HfZrSiGe in No. 6 was studied in MACE-MPA-0 (machine-learned potential), where its volume of the conventional unit cell equals 143.5 Å³, its number of atoms in the cell equals 8 and its volume per atom equals 17.93 Å³.

HfScZn2 in Fm-3m was studied in PBEsol, where its cell volume V (Z = 4) equals 281.2 Å³.

Within PET-OMat-S+D3(BJ) (machine-learned potential), HgZn₇S₆Te₂ in No. 156 is found to have a volume of the conventional unit cell of 356.9 Å³, a number of atoms in the cell of 16 and a volume per atom of 22.30 Å³.

CdTiO₃ in No. 161 was studied in r2SCANh, where its unit cell volume (hexagonal axes, 30 atoms) equals 336.3 Å³.

Cd₃Mg₃S₅Se in No. 156 was studied in r2SCAN, where its conventional cell volume equals 295.2 Å³, its number of formula units Z equals 1 and its volume per atom equals 24.60 Å³.

monoclinic Bi₃FeMo₂O₁₂ was studied in r2SCANh, where its unit cell volume (Z = 4) equals 990.0 Å³ and its volume per atom equals 13.75 Å³.

Zr₃Co₂PdAl₃ in No. 189 was studied in r2SCAN, where its unit cell volume equals 146.6 Å³ and its number of atoms in the cell equals 9.

RhIr₃S₆ in No. 146 was studied in HSE06, where its unit cell volume (hexagonal axes) equals 484.8 Å³ and its number of formula units Z equals 3.

TiSi in Cmmm was studied in PBE, where its conventional cell volume equals 58.82 Å³ and its number of formula units Z equals 2.

Within PBE, Ta₂MoCN₂ in No. 38 is found to have a unit cell volume (Z = 2) of 138.0 Å³.

Within PBEsol, Hf3NbC4 in Cmmm is found to have a unit-cell volume of 190.1 Å³, a number of formula units Z of 2 and a volume per atom of 11.88 Å³.

Within r2SCAN, B2 TiRu is found to have a volume of the unit cell (Z = 1) of 28.96 Å³ and a volume per atom of 14.48 Å³.

LiBi₄Sb₄InTe₁₄ in No. 10 was studied in LDA, where its unit cell volume (24 atoms) equals 739.4 Å³.

Within PBEsol, MgLa₂Ga₃ in No. 123 is found to have a cell volume V of 137.0 Å³ and a number of atoms in the cell of 6.

V₄WC₄ in No. 87 was studied in r2SCAN, where its unit cell volume equals 179.6 Å³ and its number of formula units Z equals 2.

Within r2SCAN+U+rVV10, Ag₃MnCl₇ in No. 8 is found to have a unit cell volume (Z = 2) of 533.1 Å³.

Cd₂SSe in No. 122 was studied in r2SCAN, where its unit cell volume equals 434.0 Å³, its number of formula units Z equals 4 and its volume per atom equals 27.12 Å³.

Within r2SCAN, BaGdO in No. 139 is found to have a unit-cell volume (24 atoms) of 859.4 Å³ and a volume per atom of 35.81 Å³.

KNaPdS₂ in No. 36 was studied in PBEsol, where its volume of the conventional unit cell (20 atoms) equals 437.8 Å³ and its volume per atom equals 21.89 Å³.

Within r2SCAN, Lu₂Cr₂C₃ in No. 12 is found to have a unit cell volume (14 atoms) of 177.9 Å³ and a volume per atom of 12.71 Å³.

InBNSb in No. 156 was studied in PET-MAD-S 1.6 (machine-learned potential), where its volume of the unit cell equals 69.54 Å³ and its number of atoms in the cell equals 4.

CaCu3Si in I4mm was studied in HSE06, where its cell volume (Z = 2) equals 167.9 Å³.

Within r2SCAN, Ag₃ZrF₇ in No. 8 is found to have a cell volume V of 319.7 Å³ and a number of formula units Z of 2.

Nd3Ga3Ge2O10S3 in P-62c was studied in optB86b-vdW, where its unit cell volume equals 645.5 Å³, its number of formula units Z equals 2 and its volume per atom equals 15.37 Å³.

Within r2SCAN, Fe₂Sn in No. 62 is found to have a cell volume V of 180.0 Å³ and a number of atoms in the cell of 12.

Within r2SCAN, Co₂Ge in No. 62 is found to have a unit-cell volume (12 atoms) of 136.1 Å³ and a volume per atom of 11.34 Å³.

Nb₄Al₃ in No. 139 was studied in PET-OMat-S (machine-learned potential), where its unit-cell volume (14 atoms) equals 247.2 Å³.

Mg2Zn2S3Se in Pm was studied in PBEsol, where its volume of the conventional unit cell equals 173.3 Å³ and its number of formula units Z equals 1.

Within r2SCAN, ScCu₄Ga in No. 65 is found to have a conventional cell volume (12 atoms) of 169.0 Å³ and a volume per atom of 14.09 Å³.

Within PBEsol, CsCl-type CsI in No. 221 is found to have a cell volume of 91.98 Å³ and a number of formula units Z of 1.

LiSbTe₂ in No. 99 was studied in r2SCAN, where its cell volume V (4 atoms) equals 118.8 Å³.

Within PBEsol+D3(BJ), rock-salt NaF in Fm-3m is found to have a cell volume (8 atoms) of 94.61 Å³ and a volume per atom of 11.83 Å³.